Crystal  Space group  Functional  Remark  Result
Ag2Mg2CS  P4mm  PET-MAD-S 1.6 (machine-learned potential)  -  cell volume (6 atoms) 106.7 Å³
monoclinic ordered Na0.25Li0.75VO3  C2, no. 5  DFT (PBEsol)  -  volume of the unit cell 519.8 Å³; number of atoms in the cell 40
SnCdO2  P21/m  SevenNet-l3i5+D3(BJ) (machine-learned potential)  -  cell volume V 133.2 Å³; number of atoms in the cell 8
tetragonal MgCu2SiS4  I-42m, no. 121  PET-OMAD-S (machine-learned potential)  -  conventional cell volume 291.8 Å³; number of formula units Z 2; volume per atom 18.24 Å³
PbZn3Se2Te2  R3m  r2SCAN+rVV10  -  unit-cell volume (hexagonal axes) 680.2 Å³; number of atoms in the cell 24; volume per atom 28.34 Å³
hexagonal MoSSe  P-6m2, no. 187  GFN1-xTB (tight binding)  doubtful: it relaxed to a cell whose proportions differ from the given one's by over 8%  unit cell volume (6 atoms) 113.9 Å³; volume per atom 18.99 Å³
rhombohedral K6HgF8  R-3, no. 148  r2SCAN meta-GGA  -  unit-cell volume (hexagonal axes) 806.4 Å³; number of atoms in the cell 45
cubic OsSb3  Im-3, no. 204  r2SCAN meta-GGA  -  volume of the conventional unit cell 821.8 Å³; number of atoms in the cell 32
alpha-arsenic  -  AM05  -  unit cell volume (hexagonal axes, 6 atoms) 125.6 Å³
tetragonal TaRh2Ga  P4/mmm, no. 123  r2SCAN+D3(BJ)-ATM+SOC  -  volume of the unit cell 57.73 Å³; number of formula units Z 1
monoclinic aluminum orthoniobate  -  DFT (PBE)  -  unit-cell volume 289.3 Å³; number of formula units Z 4; volume per atom 12.05 Å³
rhombohedral ZrSiC2  R3m, no. 160  PET-MAD-S 1.6+D3(BJ) (machine-learned potential)  -  unit cell volume (hexagonal axes, Z = 3) 159.1 Å³
sulvanite-type Cu3TaS4  P-43m  DFT (PBEsol)  -  volume of the unit cell 160.2 Å³; number of formula units Z 1; volume per atom 20.03 Å³
Sr2CaUO6  P21/c  r2SCAN meta-GGA  -  unit cell volume 305.0 Å³; number of atoms in the cell 20; volume per atom 15.25 Å³
orthorhombic YCo3  Cmcm, no. 63  r2SCAN meta-GGA  -  unit cell volume (Z = 12) 705.1 Å³
cubic Cs2NaZnF6  Fm-3m, no. 225  PET-MAD-S 1.6 (machine-learned potential)  -  volume of the unit cell (40 atoms) 654.5 Å³; volume per atom 16.36 Å³
monoclinic ordered SrZr0.5Ti0.5O3  Pm, no. 6  r2SCAN+D3(BJ)-ATM  -  volume of the conventional unit cell 173.4 Å³; number of atoms in the cell 10
triclinic niobium(V) iodide  P-1, no. 2  vdW-DF2  -  conventional cell volume 525.4 Å³; number of atoms in the cell 12
Hf3RuZn2  P4/mmm  DFT (PBEsol)  -  conventional cell volume (6 atoms) 102.2 Å³
cubic Pt3InC  Pm-3m, no. 221  HSE06 hybrid DFT  -  volume of the conventional unit cell (Z = 1) 74.48 Å³
trigonal tritin tetranitride  P31c, no. 159  r2SCAN meta-GGA  -  cell volume 474.1 Å³; number of atoms in the cell 28
triclinic ordered Mo0.5W0.5O3  P-1, no. 2  BEEF-vdW  -  unit cell volume 225.1 Å³; number of atoms in the cell 16
orthorhombic strontium hafnium oxide  Pnma, no. 62  RPBE  -  unit cell volume 286.6 Å³; number of atoms in the cell 20; volume per atom 14.33 Å³
rhombohedral Pb3ZnSe2Te2  R-3m, no. 166  rev-vdW-DF2  -  conventional cell volume (hexagonal axes) 722.2 Å³; number of formula units Z 3
antiperovskite Mn3ZnC  Pm-3m, no. 221  DFT (PBE)  -  unit-cell volume 57.92 Å³; number of formula units Z 1
orthorhombic Mg3ZrAu2  Pmc2_1, no. 26  DFT (PBEsol)  -  unit cell volume 226.4 Å³; number of formula units Z 2
monoclinic BaGe2O4  P2_1/c, no. 14  r2SCAN meta-GGA  -  unit-cell volume 495.0 Å³; number of formula units Z 4
rhombohedral ordered In0.8Al0.2P0.2Sb0.8  R3m, no. 160  HSE06 hybrid DFT  -  volume of the unit cell (hexagonal axes, 30 atoms) 957.8 Å³
orthorhombic NiIr5Si2  Fmm2, no. 42  r2SCAN meta-GGA  -  conventional cell volume (32 atoms) 425.9 Å³
monoclinic Ca3Ga2P4  C2/c, no. 15  DFT-LDA  -  volume of the unit cell (Z = 4) 763.4 Å³
rhombohedral lithium azide  R-3m, no. 166  BLYP+D3(BJ)  -  unit cell volume (hexagonal axes) 129.6 Å³; number of formula units Z 3; volume per atom 10.80 Å³
Rh7Si6Te8  P21/c  r2SCAN meta-GGA  -  unit cell volume (Z = 2) 822.4 Å³